Simulation summary

crystal, symmetry, case, theory, remark, result
Au1 Pd4 Pt3, C2/m, -, DFT-r2SCAN, -, smallest platinum–platinum separation d_min 2.74 angstrom; first-neighbor distance r(Pd–Pt) 2.76 angstrom; first-neighbor distance r(Pd–Au) 2.79 angstrom
Cd1 F6 Li2 Ni1, R3, -, r2SCAN+U shifted to the HSE06 gap, -, long-wavelength refractive index 1.51; high-frequency dielectric constant 2.27; RI at 589 nm 1.52; optical anisotropy Δn in the long-wavelength limit 0.006; 589 nm birefringence 0.007; constringence 71
Ca2 Mn1 O4, Cmce, -, r2SCAN+U, -, spacing between the uppermost valence band and the next one of like spin 0.03 eV
Al2 S1 Se2, Cm, -, SevenNet-0 (machine-learned potential), -, bulk modulus B0 27 GPa
YKSe2, P-3m1, -, DFT-r2SCAN, -, "lowest optical phonon frequency at Γ (imaginary shown as negative) 83.46 cm^-1; average lattice thermal conductivity at 300 K 4.151 W/(m K); κ_lat ⊥ c at 300 K 5.318 W/(m K); c-axis κ_lat at 300 K 1.815 W/(m K); κl,avg (300 K, no isotope scattering) 4.235 W/(m K)"
K3Na3Ba2Sr4Ir18Ge18, Cmm2, -, DFT-r2SCAN, -, net magnetic moment μ 0.0 μ_B/atom
Al2 O3, R-3c, "tungsten hopping between interstitial positions, corundum, +2 charge state, unpaired electrons: 2", DFT-r2SCAN, "1 of the search's elastic bands or relaxations gave no result, which could hide a lower path", migration barrier along [0 0 1] 3.85 eV; upper bound for the barrier height of long-range 3-D migration 4.00 eV
Ca2Pt3Si, R-3m, -, DFT-r2SCAN, -, plasma energy ħω_p 5.0 eV; rms Fermi velocity √⟨v_F²⟩ 0.62 ×10⁶ m/s; ħω_ln 15 meV; coupling-weighted RMS phonon energy 19 meV; electron-phonon coupling constant λ times mean square phonon energy 180 meV²; λ-weighted median phonon energy 15 meV
H1 O5 P1 Pt1, P-1, -, DFT-HSE06, -, theoretical electronic band gap 3.3 eV
Eu3(SeO3)2Cl2, C2, -, DFT-r2SCAN, -, spacing between the uppermost valence band and the next one of like spin 0.00 eV
Ca2Zn3InGa4, P-4m2, -, DFT-r2SCAN, -, absorptive part of the interband relative permittivity at 3 eV 21; absorptive part of the interband relative permittivity at 5 eV 5.4
Cr1 N5 Zr4, R-3m, -, DFT-PBEsol, -, mean density of states in a window of roughly ±0.2 eV centred on EF 0.313 states/eV per atom; spin polarization P close to the Fermi level -15.73 %; maximum site-projected spin moment 2.026 μ_B
Si, -, substitutional boron next to the manganese interstitial (B_Si–Mn_i), DFT-HSE06, -, binding energy of the complex for Fermi energy at the valence band edge (energy released on pairing) 0.99 eV; binding energy of the complex for Fermi energy at mid-gap (energy released on pairing) 0.82 eV; binding energy of the complex for Fermi energy at the conduction band edge (energy released on pairing) 0.43 eV; binding energy of the complex for neutral pair from neutral constituents (energy released on pairing) 1.57 eV
BeCP2, I-42d, -, DFT-HSE06, -, net magnetic moment μ 0.0 μ_B/atom
K2MgSiO4, Pca21, interstitial O, DFT-r2SCAN, -, interstitial oxygen binding energy -0.81 eV; lattice volume expansion due to a single oxygen interstitial 10.9 Å3; net spin moment change of the simulation cell after inserting one oxygen atom 0.00 μ_B
Ge5 Ti1 U3, P6_3/mcm, -, DFT-r2SCAN, -, principal EFG component Vzz at the Ti site -2.25 ×10²¹ V/m²; asymmetry parameter η of the Ti EFG tensor 0.02; magnitude of the Ti quadrupole coupling constant 13.5 MHz; highest NQR transition frequency for Ti 2.89 MHz
Fe1 Si2 Ti2, Immm, sheared by +4.5% between the [001] and [010] axes, PET-OMat-S (machine-learned potential), -, total energy per atom referenced to zero strain 10.51 meV atom⁻¹; shearing stress 5.355 GPa
Ba4 Ir1 O6, R-3c, -, DFT-r2SCAN, without LO-TO splitting, highest optical phonon frequency at Γ 539 cm^-1
Hf4 N5 Nb1, R-3m, -, DFT-r2SCAN, -, V/N 11 A^3/atom
Nb1 Si1 W1, Pnma, -, DFT-PBEsol, without LO-TO splitting, highest optical phonon frequency at Γ 456 cm^-1
Cs2GeS4, C2/m, at 300 K, r2SCAN+rVV10, -, Λ_median of heat-carrying phonons 17 nm; κ-weighted median phonon speed 1.6 km/s; τ_median of heat-conducting phonons 9.5 ps
(001)-oriented Mo2 O7 Sr1 surface, P2_1/c, -, DFT-r2SCAN, -, surface IP 7.9 eV
Al1 Pd8 Se2, C2/m, -, DFT-r2SCAN, -, small-sphere absorption in water over the 400–700 nm range 19 μm²/μm³; small-sphere absorption in water over the 700–1350 nm range 4.8 μm²/μm³
Ga2 Pd2 Sc1 Zn1, P-3m1, -, DFT-r2SCAN, -, V/N 16 A^3/atom
Ba3Pd4Zn2, C2/m, -, DFT-r2SCAN, -, Re εr at 633 nm wavelength -0.91; imaginary permittivity ε″ at 633 nm 12
Hf5 Nb1 Rh4, P4/mmm, -, DFT-r2SCAN, -, absorptive part of the interband relative permittivity at 0.5 eV 78; absorptive part of the interband relative permittivity at 0.75 eV 52; absorptive part of the interband relative permittivity at 1 eV 38; absorptive part of the interband relative permittivity at 1.25 eV 28; absorptive part of the interband relative permittivity at 1.5 eV 22; absorptive part of the interband relative permittivity at 2 eV 13
ordered Mg2.5Zn0.5Cu2, P4/mmm, -, DFT-r2SCAN, -, reflectance at a wavelength of 450 nm 83 %; reflectance at a wavelength of 550 nm 85 %; reflectance at a wavelength of 633 nm 83 %; reflectance at a wavelength of 650 nm 82 %
In1 Ni2 Sc1, P6_3/mmc, -, DFT-r2SCAN, -, principal EFG component Vzz at the Sc site 5.76 ×10²¹ V/m²; asymmetry parameter η of the Sc EFG tensor 0.00; magnitude of the Sc quadrupole coupling constant 30.6 MHz; highest NQR transition frequency for Sc 6.57 MHz; principal EFG component Vzz at the Ni site -1.09 ×10²¹ V/m²; asymmetry parameter η of the Ni EFG tensor 0.00
Al2 Ni1, Fm-3m, -, SCAN, -, mean density of states in a window of roughly ±0.4 eV centred on EF 0.414 states/eV per atom
Ti2V5W5, P3m1, -, DFT-r2SCAN, -, absolute local spin moment on Ti including SOC 0.52 μ_B; total spin mag. moment incl. SO coupling 4.03 μB per formula unit
Na2 S3 Si1, Cmc2_1, -, DFT-r2SCAN, -, lowest optical phonon frequency at Γ (imaginary shown as negative) 72.69 cm^-1; ε∞ (isotropic average) 3.517; zero-frequency electronic refractive index (directional average) 1.875
ordered Cs1.5K0.5Se, P-4m2, -, DFT-HSE06, -, theoretical direct band gap 2.70 eV; theoretical band gap including spin-orbit coupling 2.56 eV